[r²SCAN] L12 Pt3Mn: unit-cell volume (Z = 1) = 59.86 Å³
[PBEsol] Ge2SiN4 (No. 227): volume of the unit cell (Z = 8) = 525.9 Å³
[r2SCAN+rVV10] GeSiN2O (No. 8): volume of the conventional unit cell (Z = 2) = 126.5 Å³, volume per atom = 12.65 Å³
[MACE-MPA-0 (machine-learned potential)] Sc2H3P3O9 (No. 176): conventional cell volume = 481.7 Å³, number of atoms in the cell = 34, volume per atom = 14.17 Å³
[r²SCAN] MgHfS2 (No. 194): volume of the conventional unit cell = 138.1 Å³, number of formula units Z = 2
[PET-OMat-S (machine-learned potential)] CaMnSi2O6 (No. 148): unit cell volume (hexagonal axes) = 394.5 Å³, number of atoms in the cell = 30
[PET-MAD-S 1.6 (machine-learned potential)] ε-FeSi (P213): conventional cell volume = 85.70 Å³, number of formula units Z = 4
[PBEsol] LaGaOSe2 (No. 57): unit cell volume (Z = 4) = 394.4 Å³, volume per atom = 19.72 Å³
[PET-OMat-S (machine-learned potential)] AlB2-type magnesium diboride: cell volume V (3 atoms) = 28.85 Å³
[HSE06] NbMo5 (C2/m): conventional cell volume = 188.8 Å³, number of formula units Z = 2
[r²SCAN] RuNi4Al5 (No. 123): unit cell volume (Z = 1) = 121.0 Å³
[PBEsol] ordered BaZr0.5Ti0.5S3 (No. 225): unit-cell volume = 920.8 Å³, number of atoms in the cell = 40
[PBEsol] TaPd6Al (No. 123): cell volume V (Z = 1) = 116.8 Å³
[PBE+U] Bi2Fe2Co2O9 (No. 14): cell volume = 415.8 Å³, number of atoms in the cell = 30
[r²SCAN] Sr2(OH)2BrCl (No. 156): unit-cell volume = 154.8 Å³, number of atoms in the cell = 8
[LDA] Fe3Pb (No. 194): cell volume (8 atoms) = 108.8 Å³
[PET-OMat-S (machine-learned potential)] RhBO3 (R-3c): unit cell volume (hexagonal axes) = 276.5 Å³, number of formula units Z = 6
[r2SCAN+U] NiAl2TiO6 (No. 146): unit cell volume (hexagonal axes) = 278.4 Å³, number of atoms in the cell = 30
[SevenNet-0 (machine-learned potential)] orthorhombic perovskite lanthanum scandate: cell volume V (20 atoms) = 271.5 Å³
[r²SCAN] Na2BaWO5 (No. 44): unit-cell volume (Z = 2) = 256.5 Å³, volume per atom = 14.25 Å³
[r2SCAN+rVV10] Te2S3 (No. 139): unit cell volume (10 atoms) = 253.7 Å³
[PBEsol+D3] ZnCdSi2As4 (No. 82): volume of the conventional unit cell = 354.2 Å³, number of formula units Z = 2
[r²SCAN] Pd2GaAl (No. 148): unit-cell volume (hexagonal axes) = 2256 Å³, number of formula units Z = 39, volume per atom = 14.46 Å³
[PET-MAD-S 1.6 (machine-learned potential)] TaVS5 (Pm): unit cell volume (Z = 1) = 146.2 Å³, volume per atom = 20.89 Å³
[r2SCAN+rVV10] W3Te5S (No. 8): unit cell volume = 446.9 Å³, number of formula units Z = 2
[r2SCAN0] lithium fluoroborate (No. 63): unit-cell volume (24 atoms) = 243.4 Å³
[PET-MAD-S 1.6 (machine-learned potential)] Ba2IrCuCd4 (No. 38): volume of the unit cell (16 atoms) = 409.6 Å³
[HSE12s] Mn2AlPb (No. 107): unit cell volume (8 atoms) = 134.7 Å³
[r²SCAN] CrCo7 (No. 187) (remark: doubtful): conventional cell volume (8 atoms) = 86.86 Å³
[PBEsol] Cs2CuIrBr6 (Fm-3m): volume of the unit cell = 1097 Å³, number of formula units Z = 4
[r²SCAN] Mg3Au2Ag (No. 123): unit cell volume = 105.9 Å³, number of formula units Z = 1
[r2SCAN+rVV10] Cs2AgNbS4 (No. 70): volume of the conventional unit cell = 2030 Å³, number of formula units Z = 8, volume per atom = 31.72 Å³